Computed values

full matrix elements in PBEsol, on HSE06's bands run on VAlO4 (space group Cmcm), carriers: holes finished: hole mobility from full matrix elements = 25 cm²/(V s)